Computed values

compound, symmetry, functional, result
hexagonal AlTi2V2N3, "P6_3/mmc, #194", DFT-r2SCAN, zz component of the Al electric-field-gradient tensor in its principal axis system -4.24 ×10²¹ V/m²; EFG asymmetry (Al) 0.05; absolute value of eQV_zz/h at the aluminum nucleus 15.0 MHz; highest Al NQR frequency 4.50 MHz; zz component of the Ti electric-field-gradient tensor in its principal axis system -0.41 ×10²¹ V/m²; EFG asymmetry (Ti) 0.69
monoclinic FeCoGeSi, "P2_1, #4", DFT-r2SCAN, zz component of the Ge electric-field-gradient tensor in its principal axis system -6.74 ×10²¹ V/m²; EFG asymmetry (Ge) 0.43; absolute value of eQV_zz/h at the germanium nucleus 32.0 MHz; highest Ge NQR frequency 5.25 MHz; zz component of the Si electric-field-gradient tensor in its principal axis system -3.63 ×10²¹ V/m²; EFG asymmetry (Si) 0.23
cubic ordered Ga0.875Al0.125P, "F-43m, #216", DFT-r2SCAN, zz component of the Al electric-field-gradient tensor in its principal axis system 0.00 ×10²¹ V/m²
monoclinic La3AsO3, "C2/m, #12", DFT-r2SCAN, zz component of the As electric-field-gradient tensor in its principal axis system 2.82 ×10²¹ V/m²; EFG asymmetry (As) 0.50; absolute value of eQV_zz/h at the arsenic nucleus 21.2 MHz; highest As NQR frequency 11.0 MHz
tetragonal BaMgRuP, "P4/nmm, #129", r2SCAN+rVV10, zz component of the P electric-field-gradient tensor in its principal axis system -1.63 ×10²¹ V/m²; EFG asymmetry (P) 0.00
monoclinic La2RhZnIn, "P2_1/m, #11", DFT-r2SCAN, zz component of the Rh electric-field-gradient tensor in its principal axis system 10.9 ×10²¹ V/m²; EFG asymmetry (Rh) 0.91; zz component of the Zn electric-field-gradient tensor in its principal axis system -3.63 ×10²¹ V/m²; EFG asymmetry (Zn) 0.97; absolute value of eQV_zz/h at the zinc nucleus 10.7 MHz; highest Zn NQR frequency 2.85 MHz
monoclinic TiS2Cl2, "C2/m, #12", r2SCAN+rVV10, zz component of the Ti electric-field-gradient tensor in its principal axis system 1.81 ×10²¹ V/m²; EFG asymmetry (Ti) 0.56; absolute value of eQV_zz/h at the titanium nucleus 10.8 MHz; highest Ti NQR frequency 2.24 MHz; zz component of the Cl electric-field-gradient tensor in its principal axis system 8.51 ×10²¹ V/m²; EFG asymmetry (Cl) 0.95
tetragonal Y2MgInN, "P4/mmm, #123", DFT-r2SCAN, zz component of the Y electric-field-gradient tensor in its principal axis system -13.4 ×10²¹ V/m²; EFG asymmetry (Y) 0.12; zz component of the Mg electric-field-gradient tensor in its principal axis system -2.67 ×10²¹ V/m²; EFG asymmetry (Mg) 0.00; absolute value of eQV_zz/h at the magnesium nucleus 12.9 MHz; highest Mg NQR frequency 3.86 MHz
monoclinic K3Yb(PO4)2, "C2/m, #12", DFT-r2SCAN, zz component of the P electric-field-gradient tensor in its principal axis system -2.37 ×10²¹ V/m²; EFG asymmetry (P) 0.14
monoclinic CaYCuTe3, "P2_1/m, #11", r2SCAN+rVV10, zz component of the Cu electric-field-gradient tensor in its principal axis system 0.39 ×10²¹ V/m²; EFG asymmetry (Cu) 0.73; absolute value of eQV_zz/h at the copper nucleus 2.06 MHz; highest Cu NQR frequency 1.12 MHz
WP2O7, P21, r2SCAN+U, zz component of the W electric-field-gradient tensor in its principal axis system -22.9 ×10²¹ V/m²; EFG asymmetry (W) 0.14
tetragonal Mg2Ir5ZnB2, "P4/mbm, #127", DFT-r2SCAN, zz component of the Mg electric-field-gradient tensor in its principal axis system -0.45 ×10²¹ V/m²; absolute value of eQV_zz/h at the magnesium nucleus 2.19 MHz; highest Mg NQR frequency 0.651 MHz; zz component of the Zn electric-field-gradient tensor in its principal axis system 1.28 ×10²¹ V/m²; EFG asymmetry (Zn) 0.00
CaCuGe2O6, P21/c, r2SCAN+U, zz component of the Ca electric-field-gradient tensor in its principal axis system -3.53 ×10²¹ V/m²; EFG asymmetry (Ca) 0.36; absolute value of eQV_zz/h at the calcium nucleus 3.48 MHz; highest Ca NQR frequency 0.735 MHz; zz component of the Cu electric-field-gradient tensor in its principal axis system -17.1 ×10²¹ V/m²; EFG asymmetry (Cu) 0.53
rhombohedral K3TaTeSe3, "R3m, #160", r2SCAN+rVV10, zz component of the K electric-field-gradient tensor in its principal axis system -1.84 ×10²¹ V/m²; EFG asymmetry (K) 0.31; absolute value of eQV_zz/h at the potassium nucleus 2.69 MHz; highest K NQR frequency 1.36 MHz; zz component of the Ta electric-field-gradient tensor in its principal axis system 3.26 ×10²¹ V/m²; EFG asymmetry (Ta) 0.00
monoclinic Er2WO6, "P2/c, #13", DFT-r2SCAN, zz component of the W electric-field-gradient tensor in its principal axis system -27.7 ×10²¹ V/m²; EFG asymmetry (W) 0.32
orthorhombic ordered HfGa1.5Al0.5, "Cmmm, #65", DFT-r2SCAN, zz component of the Hf electric-field-gradient tensor in its principal axis system 7.57 ×10²¹ V/m²; EFG asymmetry (Hf) 0.30; absolute value of eQV_zz/h at the hafnium nucleus 617 MHz; highest Hf NQR frequency 131 MHz; zz component of the Al electric-field-gradient tensor in its principal axis system 3.78 ×10²¹ V/m²; EFG asymmetry (Al) 0.43
orthorhombic Ti3AgC, "Cmcm, #63", DFT-r2SCAN, zz component of the Ag electric-field-gradient tensor in its principal axis system 5.85 ×10²¹ V/m²; EFG asymmetry (Ag) 0.07; zz component of the C electric-field-gradient tensor in its principal axis system 0.33 ×10²¹ V/m²; EFG asymmetry (C) 0.30
triclinic ErCuW2O8, "P-1, #2", DFT-r2SCAN, zz component of the Cu electric-field-gradient tensor in its principal axis system -8.69 ×10²¹ V/m²; EFG asymmetry (Cu) 0.35; absolute value of eQV_zz/h at the copper nucleus 46.2 MHz; highest Cu NQR frequency 23.6 MHz; zz component of the W electric-field-gradient tensor in its principal axis system 20.1 ×10²¹ V/m²; EFG asymmetry (W) 0.73
monoclinic BaGaAlO4, "C2, #5", DFT-r2SCAN, zz component of the Ba electric-field-gradient tensor in its principal axis system -13.0 ×10²¹ V/m²; EFG asymmetry (Ba) 0.51; absolute value of eQV_zz/h at the barium nucleus 74.4 MHz; highest Ba NQR frequency 38.8 MHz; zz component of the Ga electric-field-gradient tensor in its principal axis system -3.23 ×10²¹ V/m²; EFG asymmetry (Ga) 0.79
monoclinic MnNbVO6, "Cm, #8", r2SCAN+U, zz component of the Mn electric-field-gradient tensor in its principal axis system -5.91 ×10²¹ V/m²; EFG asymmetry (Mn) 0.95; absolute value of eQV_zz/h at the manganese nucleus 47.2 MHz; highest Mn NQR frequency 12.6 MHz; zz component of the Nb electric-field-gradient tensor in its principal axis system 7.27 ×10²¹ V/m²; EFG asymmetry (Nb) 0.05
tetragonal Mn2Fe3Zn, "P4/mmm, #123", DFT-r2SCAN, zz component of the Mn electric-field-gradient tensor in its principal axis system -2.22 ×10²¹ V/m²; EFG asymmetry (Mn) 0.00; absolute value of eQV_zz/h at the manganese nucleus 17.7 MHz; highest Mn NQR frequency 5.31 MHz; zz component of the Zn electric-field-gradient tensor in its principal axis system -3.15 ×10²¹ V/m²; EFG asymmetry (Zn) 0.00
monoclinic SrSnI4, "C2/m, #12", r2SCAN+rVV10, zz component of the Sr electric-field-gradient tensor in its principal axis system 1.10 ×10²¹ V/m²; EFG asymmetry (Sr) 0.48; absolute value of eQV_zz/h at the strontium nucleus 8.09 MHz; highest Sr NQR frequency 1.32 MHz; zz component of the Sn electric-field-gradient tensor in its principal axis system 0.97 ×10²¹ V/m²; EFG asymmetry (Sn) 0.45
monoclinic NaMgMnCl6, "C2/c, #15", r2SCAN+U, zz component of the Na electric-field-gradient tensor in its principal axis system -0.84 ×10²¹ V/m²; EFG asymmetry (Na) 0.25; absolute value of eQV_zz/h at the sodium nucleus 2.12 MHz; highest Na NQR frequency 1.07 MHz; zz component of the Mg electric-field-gradient tensor in its principal axis system 0.94 ×10²¹ V/m²; EFG asymmetry (Mg) 0.30
orthorhombic MgGaAlS4, "Imma, #74", DFT-r2SCAN, zz component of the Mg electric-field-gradient tensor in its principal axis system -0.35 ×10²¹ V/m²; EFG asymmetry (Mg) 0.94; absolute value of eQV_zz/h at the magnesium nucleus 1.68 MHz; highest Mg NQR frequency 0.447 MHz; zz component of the Ga electric-field-gradient tensor in its principal axis system -2.15 ×10²¹ V/m²; EFG asymmetry (Ga) 1